DFT results

Calculations on O incorporated on the N sublattice (next to 1 In and 5 Sc) in GaInSc4N6 (space group Pm) (1 out of 12) with r2SCAN yield a unit-cell edge length a of 5.513 Å, a lattice constant b of 3.162 Å, a c-axis lattice parameter of 7.757 Å, an average distance from the dopant site to its 6 nearest neighbors of 2.294 Å and a relative change in mean atomic volume of -0.188 %.
Calculations on AgPtTi (space group I4mm) with PBEsol yield a unit-cell edge length a of 3.321 Å, a c-axis lattice parameter of 8.593 Å, a ρ_calc of 12.30 g/cm^3 and an average nearest-neighbor distance of 2.677 Å.